Simulation summary

Calculations on IrRh (space group P-6m2) with HISS yield a lowest optical phonon frequency at Γ (imaginary shown as negative) of 139.5 cm-1. With r2SCAN meta-GGA, we obtain for the (1 0 0) AuTa5 surface (space group Cmmm) (3.4 Å film) a surface energy γ of 2.67 J/m². With r2SCAN meta-GGA, we obtain for LiMgO2Rb (space group C2/m) a formation energy per atom of -2.10 eV per atom. With PBEsol+DMFT, we obtain for AgI4Mn (space group C2) (remark: not the ground state) a long-time d-shell moment in the paramagnet (maximum over sites) of 4.486 μB and a largest instantaneous d-shell moment m_inst of 4.555 μB. With r2SCAN with HSE06's shift, we obtain for melt-quenched amorphous Te45Sb37Ge18 (remark: a learned potential made the glass; this method failed a lab check: Tauc gap, between like materials) a theoretical Tauc gap of 0.440 eV. Calculations on O5TeZr (space group C2/c) with r2SCAN meta-GGA (remark: without LO-TO splitting) yield a highest phonon wavenumber at q = 0 (without LO–TO splitting) of 886 cm-1. Calculations on the (1 0 0) BCr surface (space group Cmcm) (8.7 Å film) with GGA-PBEsol yield a mean distance to the closest neighbouring atom of 1.931 Å, a film thickness (nucleus to nucleus) of 7.214 Å and a shortest interatomic distance of 1.726 Å. Calculations on Hf2NiSi2 (space group C2/m) with r2SCAN meta-GGA yield a C46 of 13.4 GPa. Calculations on Ca2FeO12Si4Zn (space group C2) with r2SCAN+U yield an antiferromagnetic ordering temperature of 1.6 K, a T_MFA of 2.4 K, a Curie–Weiss θ of -1.9 K, a magnon energy bandwidth of 0.34 meV, a max. magnon speed of 0.21 km s⁻¹ and a minimum spin-wave velocity of 0.07 km s⁻¹. Calculations on BaZr0.75Hf0.25O3/Sr0.5Pb0.5HfO3 on BaZr0.75Hf0.25O3(001) with a dielectric-dependent hybrid with spin–orbit coupling yield a barrier height for holes going from BaZr0.75Hf0.25O3 to Sr0.5Pb0.5HfO3 of -0.860 eV, a theoretical Eg(BaZr0.75Hf0.25O3) of 5.263 eV and a theoretical Eg(Sr0.5Pb0.5HfO3) of 4.476 eV. With r2SCAN shifted to the HSE06 gap, we obtain for AgC4F2N4P (space group Pbcm) a threshold energy for direct absorption of 1 per micrometer of 5.40 eV, a theoretical absorption threshold measured from the band-gap energy of 0.01 eV, a threshold energy for direct absorption of 10 per micrometer of 5.48 eV, a direct absorption coefficient at 589 nm of 0.00 per μm and an ideal PCE at 0.5 μm absorber thickness (direct transitions only) of 0.0 %. Calculations on interstitial Ca in Ca5Ga6O14 (space group Cmc21) (in the growth that favours it most) with r2SCAN with HSE06 band edges (remark: further charges may be stable) yield a charge-state +2 formation energy (EF at the VB maximum) of -4.61 eV and a charge-state 0 formation energy (EF at the VB maximum) of 3.87 eV. Calculations on BeNaP (space group P4/nmm) with r2SCAN meta-GGA yield a ρ of 2.22 g/cm³, an energy above the lowest-energy combination of other phases of 25 meV/atom and a cohesive energy (E_coh) of 3.32 eV per atom. With r2SCAN with HSE06 band edges, we obtain for interstitial H in BaCuSeF (space group P4/nmm) (in the growth that favours it most) a defect formation enthalpy with the Fermi energy at midgap of 2.16 eV. With r2SCAN meta-GGA, we obtain for a complex of a substitutional aluminum impurity at the hafnium site and a substitutional scandium impurity at the hafnium site in monoclinic HfO2 (remark: the host may rearrange around Al_Hf–Sc_Hf(0)) a metastable (0/1−) level relative to the valence band maximum of 0.90 eV. Calculations on 155Gd Mössbauer spectroscopy of C12H34Gd2N2O26P4 (space group P-1) with r2SCAN+rVV10 yield a gadolinium isomer shift δIS (rel. to source in SmPd3 matrix) of 0.58 mm/s, a Gd Mössbauer quadrupole coupling constant e²qQ of 4.74 mm/s, a principal component of the electric field gradient at the gadolinium site of 10.8 ×10²¹ V/m² and a (Vxx − Vyy)/Vzz at the Gd site of 0.45. Calculations on TlZr4O2N3 (space group R-3m) with r2SCAN meta-GGA yield a volume of 14.2 Å³/atom. Calculations on Y3Rh2PtZn3 (space group P-62m) with r2SCAN meta-GGA (remark: metallic, and in good metals electrons carry most of the heat) yield a B/G of 3.25, a speed of sound (longitudinal) of 4.28 km s⁻¹, a transverse wave speed cT of 2.00 km s⁻¹, a Debye velocity of 2.25 km s⁻¹, a characteristic Debye temperature Θ of 251 K and a κph,min of 0.65 W m-1 K-1. With DFT-LDA, we obtain for a neutral F interstitial in SnGe2 (space group Pmm2) (24-atom cell) a mean density of states in a window of roughly ±0.4 eV centred on EF of 0.130 states/eV per atom. Calculations on Ba3Si4 (space group Immm) with r2SCAN meta-GGA yield a Ba 5p PDOS per atom integrated over occupied states of 6.0, a DOS-weighted average of E − EF over occupied Ba 5p states of -14.04 eV, a Si 3p PDOS per atom integrated over occupied states of 3.4 and a DOS-weighted average of E − EF over occupied Si 3p states of -3.07 eV. With r2SCAN meta-GGA, we obtain for Fe4GaTi (space group F-43m) a Drude plasma energy ħΩ_p of 3.42 eV, a r.m.s. Fermi speed of 3.66 ×10⁵ m/s, a bulk resistivity × electron mean free path of 16.7 ×10⁻¹⁶ Ω m² and a spin polarization of the current of 64 %. Calculations on AgNbS2 (space group P6_3/mmc) with r2SCAN meta-GGA yield a modulus of rigidity of 34.4 GPa, a Young's modulus E of 92.5 GPa, a Poisson's ratio (μ) of 0.34, a ρ of 5.75 g/cm³, a bulk modulus −V(∂P/∂V) of 93.1 GPa and an elastic anisotropy index Aᵁ of 5.9. With r2SCAN meta-GGA, we obtain for BaFeN2 (space group C2/c) a principal component of the electric field gradient at the nitrogen site of -2.16 ×10²¹ V/m², a (Vxx − Vyy)/Vzz at the N site of 0.70, an abs(CQ) for N of 1.07 MHz and a highest N NQR frequency of 0.986 MHz. Calculations on a 2D slab of PbSeTeZn (two layers, parallel, Se over Zn) with HISS yield a theoretical bandgap of 1.71 eV.